Rb2AuBrF8 (Immm) by HSE06 -> calculated VBM–CBM gap 4.16 eV